compound & symmetry & theory & result \\
\hline
Tl₂SeSO₅ & P1, #1 & PBEsol & unit-cell volume (Z = 1) 169.1 Å³ \\
GdH3O3 & P63/m & MACE-MPA-0 (machine-learned potential) & unit-cell volume 128.9 Å³; number of formula units Z 2; volume per atom 9.207 Å³ \\
CuAl₂NSe₂ & I4̄m2, #119 & PET-MAD-S 1.6 (machine-learned potential) & unit-cell volume 203.7 Å³; number of formula units Z 2 \\
LaYPdCu & Amm2, #38 & r2SCAN & unit-cell volume 189.9 Å³; number of formula units Z 2 \\
NiGeSe & P2₁3, #198 & r²SCAN+rVV10 & unit-cell volume (12 atoms) 193.1 Å³ \\
RuPt₂AgRh₄ & R3̄m, #166 & PBEsol & unit-cell volume (hexagonal axes) 348.6 Å³; number of formula units Z 3 \\
MgCdTe₂ & P4̄m2, #115 & PBEsol & unit-cell volume 135.2 Å³; number of formula units Z 1 \\
TaNbTe5 & Pm & PET-OMAD-S (machine-learned potential) & unit-cell volume (Z = 1) 241.6 Å³ \\
Cs₂Mn₃S₄ & Ibam, #72 & r²SCAN+rVV10 & unit-cell volume (36 atoms) 927.4 Å³; volume per atom 25.76 Å³ \\
Hg₂SnGeAs₂P₂ & C2, #5 & PET-MAD-S 1.6 (machine-learned potential) & unit-cell volume 405.6 Å³; number of atoms in the cell 16 \\
LuScS₂BrCl & Pmm2, #25 & r²SCAN+D3(BJ) & unit-cell volume (6 atoms) 152.1 Å³ \\
MnGe & P213 & PBE & unit-cell volume 107.8 Å³; number of formula units Z 4 \\
GaAl₄N₂P₃ & R3m, #160 & r2SCAN & unit-cell volume (hexagonal axes, 30 atoms) 489.4 Å³; volume per atom 16.31 Å³ \\
SrCaZr₂O₆ & Pmc2₁, #26 & r2SCAN & unit-cell volume 268.1 Å³; number of formula units Z 2 \\
NiSi & Pmmn, #59 & PBEsol & unit-cell volume (4 atoms) 45.45 Å³ \\
Ti2BrCl3 & Pmn21 & r²SCAN+U+rVV10 & unit-cell volume 290.6 Å³; number of atoms in the cell 12 \\